Computed values

## Rh$_4$IrPt$_7$ (P$\bar{3}$m1)
DFT-r2SCAN results
mean atomic volume: 15 Å³ per atom

## BaEu2PtO5 (P-4b2)
DFT-r2SCAN results
resistivity × MFP, worst axis: 129 ×10⁻¹⁶ Ω m²
charge-current spin polarization P$_j$: 100 %

## I4/mmm CaO2(001) on P42/mnm GeO2(100), fit 2
r2SCAN+rVV10 results
interfacial work of separation: 0.380 J m⁻²
shortest interatomic distance across the interface: 2.58 Å
interface dipole potential: -0.0410 eV

## NiTeO$_4$ (P2$_1$2$_1$2)
r2SCAN+U results
net spin moment: 0.0 μB per atom

## tetragonal La10US16 (P-4)
DFT-r2SCAN results
net spin moment: 0.1 μB per atom

## C$_8$H$_{22}$Al$_2$F$_2$N$_2$O$_8$P$_2$ (P$\bar{1}$)
r2SCAN+rVV10 results
average F vibrational frequency ω$_{av}$: 287 cm⁻¹

## Si$_5$C (P3m1), at a pressure of 6 GPa
DFT-r2SCAN results
volume change: -5.106 %

## corundum-type Tm$_2$S$_3$
DFT-r2SCAN results
√⟨u²⟩ per Cartesian component for Tm at 0 K: 0.034 Å
√⟨u²⟩ per Cartesian component for S at 0 K: 0.052 Å

## CaHe$_2$HfF$_6$ (Fm$\bar{3}$m)
HSE06+BSE results
lowest direct exciton binding energy: 3.614 eV
E$_{opt}$ (first bright exciton): 7.289 eV
refractive index at λ = 589 nm from the Bethe–Salpeter equation: 1.460

## ZrSn$_2$S$_5$Se (P3m1), +0.8% (0001) biaxial strain
sX-LDA results
mean atomic volume: 23 Å³ per atom

## PbSe$_3$ (P2$_1$/m)
r2SCAN+rVV10 results
11 component of the elastic stiffness tensor in Voigt notation: 70.4 GPa
12 component of the elastic stiffness tensor in Voigt notation: 4.6 GPa
13 component of the elastic stiffness tensor in Voigt notation: 2.2 GPa
22 component of the elastic stiffness tensor in Voigt notation: 47.3 GPa
23 component of the elastic stiffness tensor in Voigt notation: 18.9 GPa
33 component of the elastic stiffness tensor in Voigt notation: 25.1 GPa

## K$_6$Cu$_2$IBr$_3$ (C2)
DFT-r2SCAN results
frequency of the lowest Γ-point optical mode (negative values denote imaginary frequencies): 44.17 cm⁻¹

## SrIr$_6$SiAs$_3$ (P$\bar{6}$m2), neutral Ir vacancy ($\mathrm{V_{Ir}}$) (10-fold site), supercell of 33 atoms
SCAN+rVV10 results
average DOS within approximately ±0.4 eV of the Fermi level: 0.366 states/eV per atom

## Ba2HfSnO6 (Fm-3m)
DFT-r2SCAN results
high-frequency relative permittivity: 4.21
ionic dielectric constant ε$_{ion}$: 18.3
refraction index: 2.05
birefringence: 0.000
reflectance in the transparent region below the gap: 0.119
optical polarizability: 17.7 Å³ per formula unit

## C22H32Te4 (P-1)
rVV10 results
remark: doubtful: the gap is so narrow that the bands may be inverted
directionally averaged hole effective mass (harmonic mean): 1.266 m_0

## ZnSb2O6 (P42/mnm)
DFT-r2SCAN results
minimum Sb–O interatomic distance: 1.98 Å
minimum Zn–O interatomic distance: 2.06 Å

## Pd$_2$InSn (P4/mmm)
MACE-MPA-0 (machine-learned potential) results
frequency of the lowest Γ-point optical mode (negative values denote imaginary frequencies): 42.22 cm⁻¹

## Ag$_3$PuCl$_2$F$_6$ (C2/m)
r2SCAN+U results
formation energy: -2.1 eV per atom

## KCuSe (Cmcm)
r2SCAN+rVV10 results
E(VB) − E(VB−1): 0.14 eV

## CsKS (Pnma)
r2SCAN+rVV10 results
formation energy: -1.3 eV per atom

## AsOF (Cc)
DFT-r2SCAN results
remark: signs depend on the cell's orientation
second-order NLO tensor element d$_{11}$: 1.85 pm/V
second-order NLO tensor element d$_{32}$: -0.62 pm/V
second-order NLO tensor element d$_{12}$: -0.57 pm/V
second-order NLO tensor element d$_{13}$: 0.35 pm/V
second-order NLO tensor element d$_{31}$: -0.14 pm/V
second-order NLO tensor element d$_{33}$: -0.04 pm/V

## CaCo$_2$O$_4$ (Pnma), La dopant on a Ca site ($\mathrm{La_{Ca}}$)
r2SCAN with HSE06 band edges results
remark: further charges may be stable
(+1/0) level relative to the valence band maximum: 2.51 eV
(+1/0) level's depth below the conduction band minimum: 1.05 eV

## ε-TiO(11$\bar{2}$1) surface
DFT-PBEsol results
surface energy per unit area: 2.1 J m⁻²

## ZrMnFe (Pm)
DFT-r2SCAN results
calculated energy band gap: 0.0 eV